Simulation summary

Crystal, Space group, Method, Result
Zr4RuAlC2, P-6m2, HSE06 hybrid DFT, calculated band gap 0.00 eV
Li2CuP4O12, P-1, r2SCAN meta-GGA, site moments (Cu) 0.71 μB
YScO2S, P4mm, r2SCAN meta-GGA, "electrons per atom (filled shells, S 3p) 4.9; band centre from the valence band top (filled shells, S 3p) -1.18 eV"
BaLaCo4As4, P4/mmm, r2SCAN meta-GGA, energy of formation -0.69 eV/atom